Simulation summary

Task: estimate the r²SCAN result for ErWC2 (Pnma).
Answer: resistivity times mean free path along worst axis 31.5 ×10⁻¹⁶ Ω m²

Q: What does r²SCAN give for Sr2Pd3Cu (R-3m)?
A: The resistivity times mean free path along worst axis is 19.9 ×10⁻¹⁶ Ω m².

Task: estimate the r²SCAN result for La2MgIr4Ga3 (P-4m2).
Answer: resistivity times mean free path along worst axis 23.7 ×10⁻¹⁶ Ω m²

Q: What does r2SCAN+rVV10 give for Ba4Pt2Cl (R-3m)?
A: The resistivity times mean free path along worst axis is 143 ×10⁻¹⁶ Ω m².

Q: What does r²SCAN give for BaMoFeP2 (I-4m2)?
A: The resistivity times mean free path along worst axis is 115 ×10⁻¹⁶ Ω m² and the spin polarisation of current is -11 %.

Q: What does r²SCAN give for Ca2PdIn8 (P4/mmm)?
A: The resistivity times mean free path along worst axis is 18.1 ×10⁻¹⁶ Ω m².

Q: What does r²SCAN give for HfPd5Cu2 (I4/mmm)?
A: The resistivity times mean free path along worst axis is 42.0 ×10⁻¹⁶ Ω m².

Q: What does r²SCAN give for Ti2VCo3 (P4/mmm)?
A: The resistivity times mean free path along worst axis is 17.6 ×10⁻¹⁶ Ω m² and the spin polarisation of current is 45 %.

Q: What does r²SCAN give for HfTi2N3 (Immm)?
A: The resistivity times mean free path along worst axis is 9.67 ×10⁻¹⁶ Ω m².

Task: estimate the r²SCAN result for Mg5Ag4Ga4 (I4/m).
Answer: resistivity times mean free path along worst axis 15.3 ×10⁻¹⁶ Ω m²

Q: What does r²SCAN give for HfPd2Zn3 (P6/mmm)?
A: The resistivity times mean free path along worst axis is 12.8 ×10⁻¹⁶ Ω m².

Task: estimate the r²SCAN result for LaIr2SnSb (P4/nmm).
Answer: resistivity times mean free path along worst axis 87.7 ×10⁻¹⁶ Ω m²

Q: What does r²SCAN give for MgPd6Ga (Cmmm)?
A: The resistivity times mean free path along worst axis is 16.8 ×10⁻¹⁶ Ω m².

Task: estimate the r²SCAN result for CuPd2Se2 (Ibam).
Answer: resistivity times mean free path along worst axis 22.0 ×10⁻¹⁶ Ω m²

Task: estimate the r²SCAN result for Ti6VNi5 (P2/m).
Answer: resistivity times mean free path along worst axis 23.3 ×10⁻¹⁶ Ω m² and spin polarisation of current -30 %

Q: What does r²SCAN give for MoPd6In (P4/mmm)?
A: The resistivity times mean free path along worst axis is 48.4 ×10⁻¹⁶ Ω m².

Task: estimate the r²SCAN result for La2MnAuC (P4/mmm).
Answer: resistivity times mean free path along worst axis 26.0 ×10⁻¹⁶ Ω m²

Q: What does r²SCAN give for ScPd2 (C2/m)?
A: The resistivity times mean free path along worst axis is 17.7 ×10⁻¹⁶ Ω m².

Q: What does r²SCAN give for Y4CoAu3 (P4/mmm)?
A: The resistivity times mean free path along worst axis is 20.2 ×10⁻¹⁶ Ω m² and the spin polarisation of current is 23 %.

Task: estimate the r²SCAN result for Ca4Rh9Ga5 (R-3m).
Answer: resistivity times mean free path along worst axis 22.1 ×10⁻¹⁶ Ω m²

Q: What does r²SCAN give for TaNb2B2 (P4/mbm)?
A: The resistivity times mean free path along worst axis is 18.4 ×10⁻¹⁶ Ω m².

Q: What does r2SCAN+rVV10 give for SrInAs (Pnma)?
A: The resistivity times mean free path along worst axis is 160 ×10⁻¹⁶ Ω m².

Task: estimate the r²SCAN result for Sr2MgAu3Zn4 (P-4m2).
Answer: resistivity times mean free path along worst axis 28.4 ×10⁻¹⁶ Ω m²

Q: What does r2SCAN+rVV10 give for GaZr2Te4 (P2/m)?
A: The resistivity times mean free path along worst axis is 89.9 ×10⁻¹⁶ Ω m².

Task: estimate the r²SCAN result for HfNbIn2 (P4/mmm).
Answer: resistivity times mean free path along worst axis 16.3 ×10⁻¹⁶ Ω m²

Task: estimate the r2SCAN+rVV10 result for CsPaSe2 (P21/m).
Answer: resistivity times mean free path along worst axis 427 ×10⁻¹⁶ Ω m² and spin polarisation of current 97 %

Task: estimate the r²SCAN result for KFeCrS3 (P21/m).
Answer: resistivity times mean free path along worst axis 656 ×10⁻¹⁶ Ω m² and spin polarisation of current -100 %

Q: What does r²SCAN give for Zr3Ag2 (I4/mmm)?
A: The resistivity times mean free path along worst axis is 21.0 ×10⁻¹⁶ Ω m².

Task: estimate the r²SCAN result for ordered Hf0.25Zr0.5Ti0.25 (I-4m2).
Answer: resistivity times mean free path along worst axis 9.09 ×10⁻¹⁶ Ω m² and spin polarisation of current 2 %

Task: estimate the r²SCAN result for HfTi2Pt9 (P4/mmm).
Answer: resistivity times mean free path along worst axis 64.3 ×10⁻¹⁶ Ω m²

Task: estimate the r²SCAN result for Sc4ZrPt5 (P4/mmm).
Answer: resistivity times mean free path along worst axis 11.0 ×10⁻¹⁶ Ω m²

Q: What does r2SCAN+rVV10 give for KZnSnTe3 (P21/m)?
A: The resistivity times mean free path along worst axis is 781 ×10⁻¹⁶ Ω m².